With r2SCAN, we obtain for LaY2In [Immm] a color coordinate L* of 79, a CIELAB a* of 1, a CIELAB b* of 2 and a colour coordinate C* (CIELAB) of 2.
Calculations on AsPdSr [P6₃/mmc, no. 194] with r2SCAN yield a color coordinate L* of 73, a CIELAB a* of 1, a CIELAB b* of 6 and a colour coordinate C* (CIELAB) of 6.